DFT results

[r2SCAN+D3(BJ)-ATM] Ga3ScO6 (space group R-3): unit cell volume (hexagonal axes) = 626.9 Å³, number of atoms in the cell = 60, volume per atom = 10.45 Å³
[r2SCAN+U+rVV10] vanadium dioxyfluoride (space group P2_1/c, no. 14): unit cell volume (Z = 8) = 393.6 Å³
[r2SCAN+rVV10] NiNa5S4 (space group I-42m, no. 121): cell volume = 450.2 Å³, number of atoms in the cell = 20, volume per atom = 22.51 Å³
[r2SCAN] La3Cu3As4 (space group I-43d): unit cell volume (40 atoms) = 841.2 Å³
[HSE06] Au2AlGaS4 (space group I-4): unit cell volume = 336.6 Å³, number of atoms in the cell = 16, volume per atom = 21.04 Å³
[r2SCAN+rVV10] Bi2Ba2O2Te3 (space group C2/m, no. 12): volume of the conventional unit cell = 539.5 Å³, number of formula units Z = 2
[LDA] Tl2MgCaCl6 (space group R-3, no. 148): cell volume (hexagonal axes, 30 atoms) = 743.9 Å³
[M06-SX] Hg2CdS2Se (space group R3m, no. 160): unit cell volume (hexagonal axes, 18 atoms) = 485.1 Å³
[r2SCAN+D4] GaICl4 (space group C2/c, no. 15): cell volume V = 775.2 Å³, number of atoms in the cell = 24
[PBEsol] MgZnO2 (space group I41/amd): unit cell volume (16 atoms) = 152.8 Å³
[PET-OMat-S (machine-learned potential)] Zn2CdMgO4 (space group R3m, no. 160): unit-cell volume (hexagonal axes, 24 atoms) = 321.7 Å³
[PET-OMAD-S (machine-learned potential)] kesterite copper zinc germanium sulfide (space group I-4, no. 82): volume of the unit cell = 290.8 Å³, number of formula units Z = 2
[optB88-vdW] B2 YRh: unit cell volume = 40.19 Å³, number of atoms in the cell = 2
[MACE-MPA-0 (machine-learned potential)] CoFe4Sb4 (space group I4/m, no. 87): unit cell volume = 326.0 Å³, number of formula units Z = 2
[PBEsol] Sc4Te4Se (space group C2/m, no. 12): conventional cell volume (Z = 2) = 451.3 Å³
[r2SCAN+rVV10] LaB4N5 (space group P2_1, no. 4): cell volume V (Z = 2) = 218.2 Å³
[HSE06] Co4CuFeSc2C2 (space group I4/mmm, no. 139) (remark: doubtful: the cells may be in different spin or electronic states, so their differences needn't come from the stated change): volume of the conventional unit cell = 218.3 Å³, number of atoms in the cell = 20
[r2SCAN] Mg2EuSi2 (space group P4/mmm, no. 123): unit-cell volume (Z = 1) = 107.6 Å³
[rev-vdW-DF2] NaCl-type holmium nitride: cell volume V = 114.0 Å³, number of atoms in the cell = 8
[PBEsol] Cd4HgZnS6 (space group P3m1): unit-cell volume (Z = 1) = 286.6 Å³, volume per atom = 23.88 Å³
[CHGNet 0.3.0+D3(BJ) (machine-learned potential)] 24H-cadmium iodide (space group P3m1, no. 156): conventional cell volume = 1288 Å³, number of formula units Z = 12
[r2SCAN+U] Ni3Ca2O6 (space group C2/m, no. 12): unit cell volume = 243.5 Å³, number of atoms in the cell = 22
[vdW-DF] rock-salt ZnO (space group Fm-3m): conventional cell volume (8 atoms) = 84.04 Å³
[LDA] B1 sodium chloride: cell volume V (Z = 4) = 164.5 Å³